DFT results

V-Fe-Co-Be compound VFeCoBe (F-43m), temperature: 300, mass of: Be, mass: 4.5
functional: Boltzmann equation in the hybrid HSE06, with Be's mass set to 4.5
κ_C/(κ_P + κ_C) at T = 300 K (phonon BTE, HSE06, mass substitution on one element): 0.00 %
4ph share of the total scattering rate of heat-carrying phonons at 300 K (HSE06 phonon BTE, mass substitution on one element): 10.0 %
50% heat accumulation mean free path Λ_50 at 300 K from the Boltzmann transport equation (HSE06, mass substitution on one element): 209.2 nm
a-axis lattice thermal conductivity at 300 K (BTE, HSE06, atomic mass of one element modified): 190.03 W m⁻¹ K⁻¹
b-axis lattice thermal conductivity κ_lat at 300 K with mass substitution on one element (HSE06, phonon BTE): 190.03 W m⁻¹ K⁻¹
c-axis lattice thermal conductivity κ_l at T = 300 K from Boltzmann transport with the HSE06 hybrid functional and a modified mass for one element: 190.03 W m⁻¹ K⁻¹